Calculated properties

When CaGaGe [P63/mmc] is calculated with DFT-r2SCAN, the modulus of rigidity (G) is 38 GPa and the Young's modulus is 93 GPa.
We ran DFT-r2SCAN on ScMg2Au4Al [R-3m] and found that its modulus of rigidity (G) is 37.1 GPa, its Young's modulus is 99.7 GPa, its negative ratio of transverse to axial strain is 0.35, its calculated density is 10.7 g/cc, its bulk modulus is 107 GPa and its universal elastic anisotropy (AU) is 0.52.
We ran DFT-r2SCAN on CsUNbO6 [P21/c] and found that its modulus of rigidity (G) is 17.2 GPa, its Young's modulus is 44.1 GPa, its negative ratio of transverse to axial strain is 0.28, its calculated density is 5.43 g/cc, its bulk modulus is 25.5 GPa and its universal elastic anisotropy (AU) is 3.6.
We ran DFT-r2SCAN on CrNiAs2 [P-3m1] and found that its modulus of rigidity (G) is 58 GPa and its Young's modulus is 148 GPa.
When Ca2PdZn3 [R-3m] is calculated with DFT-r2SCAN, the modulus of rigidity (G) is 29.8 GPa, the Young's modulus is 77.8 GPa, the negative ratio of transverse to axial strain is 0.30, the calculated density is 5.54 g/cc, the bulk modulus is 66.1 GPa and the universal elastic anisotropy (AU) is 0.39.
We ran DFT-r2SCAN on YPd3Sn2 [P63/mmc] and found that its modulus of rigidity (G) is 38.3 GPa, its Young's modulus is 104 GPa, its negative ratio of transverse to axial strain is 0.35, its calculated density is 9.25 g/cc, its bulk modulus is 116 GPa and its universal elastic anisotropy (AU) is 0.12.
When Ti8Sn4ON3 [P-3m1] is calculated with DFT-r2SCAN, the modulus of rigidity (G) is 64.2 GPa, the Young's modulus is 166 GPa, the negative ratio of transverse to axial strain is 0.29, the calculated density is 6.57 g/cc, the bulk modulus is 129 GPa and the universal elastic anisotropy (AU) is 0.76.
When Ca2RhCu2 [Immm] is calculated with DFT-r2SCAN, the modulus of rigidity (G) is 27.8 GPa, the Young's modulus is 73.7 GPa, the negative ratio of transverse to axial strain is 0.32, the calculated density is 5.29 g/cc, the bulk modulus is 67.8 GPa and the universal elastic anisotropy (AU) is 1.6.
We ran r2SCAN+rVV10 on Cs2HfI6 [Fm-3m] and found that its modulus of rigidity (G) is 7.7 GPa, its Young's modulus is 19.6 GPa, its negative ratio of transverse to axial strain is 0.27, its calculated density is 5.16 g/cc, its bulk modulus is 13.9 GPa and its universal elastic anisotropy (AU) is 0.68.
We ran DFT-r2SCAN on LaY3 [Cmcm] and found that its modulus of rigidity (G) is 22.6 GPa, its Young's modulus is 55.6 GPa, its negative ratio of transverse to axial strain is 0.23, its calculated density is 4.82 g/cc, its bulk modulus is 34.7 GPa and its universal elastic anisotropy (AU) is 0.13.
We ran DFT-r2SCAN on BaGd2Se4 [Pnma] and found that its modulus of rigidity (G) is 27 GPa and its Young's modulus is 70 GPa.
When Sc6As3Se2S [C2/m] is calculated with DFT-r2SCAN, the modulus of rigidity (G) is 60.6 GPa, the Young's modulus is 149 GPa, the negative ratio of transverse to axial strain is 0.23, the calculated density is 4.72 g/cc, the bulk modulus is 90.3 GPa and the universal elastic anisotropy (AU) is 0.44.